DFT results

* ScCoC2H (Amm2): DFT-PBE unit cell volume (10 atoms) 88.80 Å³
* rock-salt InTe: BEEF-vdW unit cell volume 258.3 Å³, number of atoms in the cell 8
* MgAl (Pm-3m): DFT-r2SCAN unit cell volume (2 atoms) 37.83 Å³, volume per atom 18.91 Å³
* Rh2Mo3O12 (R-3): r²SCAN+U unit cell volume (hexagonal axes, 102 atoms) 1715 Å³
* CdHgZn2S3Se (Cm): SOGGA11 unit cell volume 402.0 Å³, number of formula units Z 2
* ScGaB2O6 (R-3): DFT-HSE06 unit cell volume (hexagonal axes, 30 atoms) 278.4 Å³, volume per atom 9.279 Å³
* CaCuP (P63/mmc): DFT-r2SCAN unit cell volume (6 atoms) 110.2 Å³
* ThRe2Al10 (Cmcm): DFT-r2SCAN unit cell volume (52 atoms) 871.5 Å³, volume per atom 16.76 Å³
* Mn3HgOF6 (P63mc): PBE+U unit cell volume 284.2 Å³, number of formula units Z 2, volume per atom 12.92 Å³
* Mn2Co3Si (P63/mmc): DFT-r2SCAN unit cell volume 146.0 Å³, number of atoms in the cell 12
* Ba3As6P8 (C2/m): DFT-r2SCAN unit cell volume 997.9 Å³, number of atoms in the cell 34
* Zn2Ni3F12 (R-3): r²SCAN+U unit cell volume (hexagonal axes) 571.2 Å³, number of atoms in the cell 51